First-principles data

GFN1-xTB (tight binding) predicts that the indium gallium aluminum phosphide In3Ga2Al3P8 (space group Pm) has a bulk modulus B_0 of 71 GPa. DFT-r2SCAN gives Ca10(AsO4)6Se (space group P-3) a bulk modulus B_0 of 83 GPa. DFT-r2SCAN gives Ba2PF (space group R-3m) a bulk modulus B_0 of 31 GPa. DFT-r2SCAN gives the titanium antimonide Ti5Sb3 (space group P6_3/mcm) a bulk modulus B_0 of 108 GPa. DFT-r2SCAN predicts that TaNbVMo (space group Imm2) has a bulk modulus B_0 of 191 GPa. PET-OMAD-S (machine-learned potential) predicts that the Ti-Ir-Cu compound TiIr2Cu (space group P4/mmm) has a bulk modulus B_0 of 239 GPa. DFT-r2SCAN gives the strontium calcium tin nitride Sr2Ca5Sn3N2 (space group Cmmm) a bulk modulus B_0 of 48 GPa. DFT-PBEsol gives B2Al2P3As (space group P3m1) a bulk modulus B_0 of 104 GPa. r²SCAN+rVV10 gives MgHg4Se5 (space group P3m1) a bulk modulus B_0 of 52 GPa. DFT-r2SCAN predicts that the nickel gallium arsenide Ni6GaAs (space group P4/mmm) has a bulk modulus B_0 of 208 GPa. DFT-r2SCAN predicts that BaCaAl4O8 (space group P-31m) has a bulk modulus B_0 of 113 GPa. DFT-r2SCAN predicts that the strontium gold germanide SrAuGe3 (space group I4mm) has a bulk modulus B_0 of 73 GPa. DFT-r2SCAN predicts that the hafnium zirconium arsenide HfZrAs2 (space group P-6m2) has a bulk modulus B_0 of 130 GPa. DFT-r2SCAN predicts that the silver aluminum fluoride Ag5Al2F12 (space group C2/m) has a bulk modulus B_0 of 61 GPa. DFT-r2SCAN predicts that the scandium rhodium antimonide ScRhSb2 (space group P-3m1) has a bulk modulus B_0 of 104 GPa. r²SCAN+U gives Sr5Mn3O12F (space group P6_3/m) a bulk modulus B_0 of 78 GPa. DFT-r2SCAN predicts that AgZnMn4Se8 (space group F-43m) has a bulk modulus B_0 of 67 GPa. DFT-r2SCAN predicts that the La-Rh compound LaRh (space group Cmcm) has a bulk modulus B_0 of 80 GPa. DFT-r2SCAN predicts that the Ho-Ni-Ga compound HoNiGa (space group Pnma) has a bulk modulus B_0 of 102 GPa. r²SCAN+rVV10 predicts that the barium yttrium silver sulfide BaYAgS3 (space group C2/m) has a bulk modulus B_0 of 64 GPa. r²SCAN+rVV10 gives C7H4OCl2 (space group P2_1) a bulk modulus B_0 of 13 GPa. DFT-PBEsol gives BaScAgTe2Se (space group Cmcm) a bulk modulus B_0 of 47 GPa. DFT-r2SCAN predicts that the ruthenium gallium antimonide Ru2GaSb (space group Fm-3m) has a bulk modulus B_0 of 209 GPa. r²SCAN+rVV10 predicts that C10H14O5 (space group P-1) has a bulk modulus B_0 of 14 GPa. DFT (LDA) gives LiCu2VSe3S (space group Cm) a bulk modulus B_0 of 29 GPa. DFT-r2SCAN gives Y6C2PTe3 (space group C2/m) a bulk modulus B_0 of 85 GPa. r²SCAN+rVV10 gives the strontium arsenide SrAs2 (space group P2_1/m) a bulk modulus B_0 of 48 GPa. DFT-r2SCAN predicts that the Ru-Nb-In compound Ru2NbIn (space group Fm-3m) has a bulk modulus B_0 of 230 GPa. DFT-PBEsol predicts that YScB4 (space group Immm) has a bulk modulus B_0 of 184 GPa. DFT-r2SCAN gives the niobium tungsten boride Nb2W3B2 (space group C2/m) a bulk modulus B_0 of 284 GPa. DFT-r2SCAN predicts that 2H-CuScO2 has a bulk modulus B_0 of 150 GPa. DFT-r2SCAN predicts that the Ce-Os compound CeOs2 (space group Fd-3m) has a bulk modulus B_0 of 220 GPa.